We ran r2SCAN+rVV10 on O8 Se1 Te3 (P-1, no. 2) (remark: without LO-TO splitting) and found that its ω_max(Γ) is 798 cm-1.